r2SCAN+U run on Cs₂CoPd₃F₁₂ (P1̄, No. 2) finished: electric field gradient Vzz at Cs = -3.87 ×10²¹ V/m², Cs quadrupolar asymmetry parameter ηQ = 0.11, magnitude of the Cs quadrupole coupling constant = 0.321 MHz, highest Cs NQR frequency = 0.069 MHz, electric field gradient Vzz at Co = -8.51 ×10²¹ V/m², Co quadrupolar asymmetry parameter ηQ = 0.71
r²SCAN run on Ti₆NbZn (P4/mmm, No. 123) finished: resistivity–mean free path product along the worst axis = 16.2 ×10⁻¹⁶ Ω m²